Simulation summary

1. Sr2Ti6O13 [C2/m, no. 12], gap: own, wavelength: 248, period: 100, width: 30, height: 150: r2SCAN, with independent particles Re(ñ) of the film at 248 nm 2.74, k_film(248 nm) 1.06